Simulation summary

compound & space group & method & result & measured \\
\hline
HfNbSn & P4/nmm & DFT-r2SCAN & mean interband ε2 from 800 to 2500 nm 33 & - \\
CoCO3 & R-3c & r2SCAN+U & formation energy -1.5 eV/atom & formation enthalpy -713 kJ/mol, or -1.478 eV/atom (298 K) \\